Simulation summary

At the r²SCAN level, CsNdTi2O6 [P4/mmm] shows a unit cell volume (10 atoms) of 159.6 Å³.

According to r²SCAN, manganese chromite [Fd-3m, #227] has a unit cell volume of 599.3 Å³, a number of formula units Z of 8 and a volume per atom of 10.70 Å³.